First-principles data

When Li2CdZnP2 (R3m) is calculated with r2SCAN meta-GGA, the distance to the next valence band is 0.00 eV.
When Ge_B in praseodymium borate (PrBO3) (Pnma) is calculated with r²SCAN with HSE06 band edges (remark: further charges may be stable), the zero phonon line (hole capture at charge -1) is 3.38 eV, the relaxation energy (hole capture at charge -1) is 1.24 eV, the mean phonon energy (hole capture at charge -1) is 73 meV, the lower bound on the Huang Rhys factor (hole capture at charge -1) is 17.0, the classical barrier to nonradiative capture (hole capture at charge -1) is 0.92 eV and the emission peak if radiative (hole capture at charge -1) is 2.13 eV.
We ran r²SCAN shifted to the HSE06 gap + SOC on BiInSnBr6 (P-31c) and found that its calculated onset above band gap is 0.20 eV, its onset of direct absorption at 10 per μm is 2.34 eV, its direct absorption at 589 nm is 5.1 per μm and its efficiency of an ideal solar cell 0.5 μm thick by direct absorption is 26.4 %.
When dicalcium silicide (Ca2Si) (Fm-3m) is calculated with Boltzmann equation in r²SCAN, the ratio of the best direction's lattice thermal conductivity to the worst's at 300 K by the Boltzmann equation in r2SCAN is 1.00, the lattice thermal conductivity in its worst direction at 300 K by the Boltzmann equation in r2SCAN is 8.94 W/(m K), the mean width of the phonons, as a share of their frequency, in r2SCAN at 300 K is 2.1 % and the mean lattice thermal conductivity at 300 K by the Boltzmann equation in r2SCAN is 8.94 W/(m K).
We ran HSE06 hybrid DFT on CuHg2AlTe4 (I-42m) and found that its calculated band gap is 1.0 eV.
We ran r2SCAN meta-GGA on Fe3ZnC (R-3m) and found that its resistivity times mean free path along worst axis is 22.1 ×10⁻¹⁶ Ω m².
We ran r2SCAN meta-GGA on Hf2CuZn3 (Pmm2) and found that its reflectance (450 nm) is 42 %, its reflectance (550 nm) is 51 %, its reflectance (633 nm) is 55 % and its reflectance (650 nm) is 55 %.
When Sc4Ru2CuSn (R-3m) is calculated with r2SCAN meta-GGA, the shear modulus is 38.0 GPa, the Young's modulus is 103 GPa, the Poisson ratio is 0.36, the density is 6.57 g/cm³, the hydrostatic bulk modulus is 120 GPa and the universal anisotropy index is 0.77.
When K2GeMoN4 (I-4) is calculated with HSE06 hybrid DFT, the lowest optical phonon at the zone centre (negative if imaginary) is 79.10 cm⁻¹.
We ran r2SCAN meta-GGA on La2NF (R-3m) and found that its plasma frequency is 4.18 eV, its rms Fermi velocity is 6.29 ×10⁵ m/s, its resistivity times mean free path is 18.6 ×10⁻¹⁶ Ω m², its lowest plasma frequency is 2.67 eV, its highest plasma frequency is 4.75 eV and its resistivity times mean free path along best axis is 14.7 ×10⁻¹⁶ Ω m².
We ran HSE06 hybrid DFT on Li_i in platinum tetrafluoride (PtF4) (Fdd2) and found that its transition level above valence band (+1/0) is 2.33 eV and its transition level below conduction band (+1/0) is 1.10 eV.
We ran HSE06+D3(BJ) on TaReS3Se (P3m1) (remark: without LO-TO splitting) and found that its highest zone-center phonon is 415 cm⁻¹.
When Ca3AgAu3 (Imm2) is calculated with r2SCAN meta-GGA, the colour CIELAB (L*) is 82, the colour CIELAB (a*) is -2, the colour CIELAB (b*) is 10 and the colour CIELAB (C*) is 11.
When AgAsSe3F6 (C2/m) is calculated with r²SCAN + SOC, the undoped Seebeck coefficient (best conducting, 900 K) is 170 μV/K, the undoped Seebeck coefficient (second, 900 K) is -180 μV/K and the undoped Seebeck coefficient (third, 900 K) is -1019 μV/K.
When K2PbSeSO8 (R3m) is calculated with DFT-LDA, the hole mass (harmonic mean over directions) is 2.614 m_e and the highest zone-centre vibration of the computed cell is 1113 cm⁻¹.
When free carriers (electrons) in Ga7Se10 (R32) is calculated with HSE06 hybrid DFT, the Seebeck coefficient at 300 K (doping 1e+18 per cm³) is -378 μV/K, the Seebeck coefficient at 300 K (doping 1e+19 per cm³) is -222 μV/K, the Seebeck coefficient at 300 K (doping 1e+20 per cm³) is -163 μV/K and the Seebeck coefficient at 300 K (doping 1e+21 per cm³) is -49 μV/K.